Computed values

LaHfSbO5 (space group P21/c) / the learned potential PET-MAD, at its own relaxed structure and not DFT's / mean atomic volume of the MLFF-optimized structure 15.49 Å³/atom / formation energy from a machine learning potential at its own optimized geometries -2.994 eV/atom / energy relative to competing phases from a machine-learning potential at its own optimized geometries 102 meV per atom
Ir3O5 (space group Cmcm) / the learned potential PET-MAD, at its own relaxed structure and not DFT's / mean atomic volume of the MLFF-optimized structure 12.28 Å³/atom / formation energy from a machine learning potential at its own optimized geometries -0.459 eV/atom / energy relative to competing phases from a machine-learning potential at its own optimized geometries 428 meV per atom